compound; symmetry; method; result
LiBe4B3N6; P-3m1; r²SCAN; unit cell volume (14 atoms) 97.86 Å³
monoclinic YSc3AlN5; Cm; PET-OMat-S (machine-learned potential); "unit-cell volume 233.3 Å³; number of formula units Z 2; volume per atom 11.66 Å³"
hexagonal IrAl3; P6_3/mmc; DFT-LDA; "volume of the conventional unit cell 119.7 Å³; number of formula units Z 2"
triclinic Bi4YIn3O12; P1; r²SCAN; "unit cell volume 289.8 Å³; number of atoms in the cell 20"